Simulation summary

We ran PET-OMAD-S (machine-learned potential) on reidite (ZrSiO4) (space group I41/a) and found that its volume of the unit cell is 234.6 Å³ and its number of formula units Z is 4.

When Sn2ZrF8 (space group C2/m, #12) is calculated with rVV10, the volume of the unit cell (Z = 2) is 377.3 Å³.

When SrCa3Cd2 (space group P6/mmm, #191) is calculated with r2SCAN, the volume of the unit cell is 232.0 Å³, the number of formula units Z is 1 and the volume per atom is 38.67 Å³.

We ran r2SCAN on Nb3Cu2Tl2 (space group P2/m, #10) and found that its volume of the unit cell (56 atoms) is 1102 Å³.

When Bi3Te2Se2 (space group C2/m) is calculated with r2SCAN+rVV10, the volume of the unit cell is 459.6 Å³, the number of atoms in the cell is 14 and the volume per atom is 32.83 Å³.

When Ti2V (space group I4/mmm, #139) is calculated with PBEsol, the volume of the unit cell is 91.86 Å³ and the number of formula units Z is 2.

We ran PET-OMat-S (machine-learned potential) on Au10InSn (space group C2/m, #12) and found that its volume of the unit cell is 450.8 Å³, its number of formula units Z is 2 and its volume per atom is 18.78 Å³.

When LiCu5Al6Te12 (space group P2221, #17) is calculated with r2SCAN, the volume of the unit cell (Z = 2) is 1332 Å³.

We ran PBE on ZrTiNbN3 (space group Imm2, #44) and found that its volume of the unit cell is 131.7 Å³ and its number of formula units Z is 2.

When Zn5Hg2Se7 (space group R3m, #160) is calculated with r2SCAN, the volume of the unit cell (hexagonal axes) is 1032 Å³ and the number of formula units Z is 3.

When Ni2Mn3O8 (space group R3m) is calculated with r2SCAN, the volume of the unit cell (hexagonal axes, 39 atoms) is 408.7 Å³ and the volume per atom is 10.48 Å³.

When Sc2SiSe (space group Cmcm, #63) is calculated with r2SCAN, the volume of the unit cell (16 atoms) is 306.6 Å³.

When SnSi2Ge3 (space group Imm2) is calculated with MACE-MPA-0 (machine-learned potential), the volume of the unit cell (12 atoms) is 286.1 Å³.

We ran HSE12 on V4Mo2MnFe (space group Pmm2, #25) and found that its volume of the unit cell (8 atoms) is 102.5 Å³.

When Y2NiSiO6 (space group P21/c) is calculated with r2SCAN+U, the volume of the unit cell (Z = 4) is 522.8 Å³ and the volume per atom is 13.07 Å³.

When Ta2NbVO10 (space group Pm, #6) is calculated with PBE, the volume of the unit cell (Z = 1) is 236.5 Å³.